Computed values

r2SCAN meta-GGA gives GaAl7N4Sb4 (space group R3m) a unit-cell volume (hexagonal axes) of 853.5 Å³ and a number of formula units Z of 3.
r2SCAN meta-GGA gives CsCa2Br5 (space group I4/mcm) a unit cell volume (32 atoms) of 1053 Å³.
DFT (PBE) predicts that t-HfO2 has a cell volume of 67.34 Å³ and a number of atoms in the cell of 6.
r²SCAN+SOC predicts that Cu2Ga2STe3 (space group C2) has a volume of the unit cell of 398.8 Å³ and a number of formula units Z of 2.
r2SCAN meta-GGA predicts that Zr2AlSi2 (space group Immm) has a conventional cell volume (10 atoms) of 171.7 Å³.
r2SCAN meta-GGA predicts that LuAg4 (space group I4/m) has a unit cell volume of 186.1 Å³ and a number of atoms in the cell of 10.
DFT (PBEsol) gives HfZrTi2O8 (space group Pm) a volume of the unit cell of 220.2 Å³ and a number of atoms in the cell of 12.
r²SCAN+rVV10 gives Rb2TiSb2 (space group Ibam) a unit cell volume (Z = 4) of 799.2 Å³.
r²SCAN+SOC gives In3AlAsSb3 (space group P3m1) a cell volume of 256.0 Å³ and a number of formula units Z of 1.
r²SCAN+rVV10+SOC predicts that In3P2N (space group P3m1) has a volume of the unit cell of 131.6 Å³, a number of atoms in the cell of 6 and a volume per atom of 21.93 Å³.
optB88-vdW predicts that cubic SrTiO3 (space group Pm-3m) has a unit cell volume (5 atoms) of 60.88 Å³ and a volume per atom of 12.18 Å³.
r2SCAN meta-GGA gives KTiCd5 (space group P3m1) a unit cell volume of 1873 Å³, a number of formula units Z of 11 and a volume per atom of 24.33 Å³.
DFT-LDA gives hcp Au (space group P6_3/mmc) a conventional cell volume (2 atoms) of 33.74 Å³.
DFT (PBE) gives SnSi2 (space group Fm-3m) a unit cell volume of 281.6 Å³ and a number of formula units Z of 4.
PBE0 predicts that SrTe (space group R3m) has a cell volume V (hexagonal axes) of 454.4 Å³, a number of atoms in the cell of 12 and a volume per atom of 37.87 Å³.
r2SCAN meta-GGA gives LuScGe2 (space group Amm2) a unit cell volume of 160.3 Å³ and a number of atoms in the cell of 8.
r²SCAN+rVV10 predicts that RbMnFeF6 (space group Pmmm) has a cell volume V (9 atoms) of 132.5 Å³.
r²SCAN+rVV10 gives Sc3AlSi2 (space group Immm) a cell volume of 223.8 Å³, a number of formula units Z of 2 and a volume per atom of 18.65 Å³.
rev-vdW-DF2 gives ZrMoSiGe (space group Pmmm) a unit-cell volume (4 atoms) of 67.40 Å³.
DFT (PBEsol) gives Ta5As6 (space group P6_3/mcm) a conventional cell volume of 398.8 Å³ and a number of formula units Z of 2.
DFT (PBEsol) gives ZrSiS (space group P4/nmm) a volume of the unit cell of 99.39 Å³ and a number of atoms in the cell of 6.
r²SCAN+U+rVV10 gives CdMnInCl5 (space group C2/c) a cell volume V (32 atoms) of 877.8 Å³.
r2SCAN meta-GGA gives MgGe2 (space group P6/mmm) a volume of the unit cell of 56.56 Å³ and a number of formula units Z of 1.
EAM (force field) predicts that NiPt2 (space group I4/mmm) has a unit cell volume of 80.66 Å³ and a number of formula units Z of 2.
MACE-MPA-0 (machine-learned potential) predicts that InGa2ScN4 (space group P-42m) has a unit cell volume of 107.6 Å³ and a number of formula units Z of 1.
CHGNet 0.3.0 (machine-learned potential) gives Mg4PBr5 (space group P-62m) a unit cell volume (Z = 1) of 287.1 Å³.
PET-OMat-S (machine-learned potential) gives SnGeS2 (space group Cm) a volume of the conventional unit cell of 187.0 Å³ and a number of formula units Z of 2.
DFT (PBEsol) gives TiW3CN3 (space group P3m1) a unit cell volume of 80.62 Å³ and a number of atoms in the cell of 8.
r2SCAN meta-GGA gives NaMnAs (space group P4/nmm) a volume of the unit cell (6 atoms) of 123.0 Å³ and a volume per atom of 20.50 Å³.
DFT (PBEsol) gives DyAsO4 (space group I41/amd) a volume of the unit cell (24 atoms) of 314.5 Å³ and a volume per atom of 13.10 Å³.
rev-vdW-DF2 predicts that NbSi5C3Ge3 (space group P3m1) has a cell volume of 177.3 Å³ and a number of atoms in the cell of 12.
r²SCAN+rVV10 predicts that Zn2ThSe4 (space group Cccm) has a conventional cell volume (Z = 4) of 663.0 Å³ and a volume per atom of 23.68 Å³.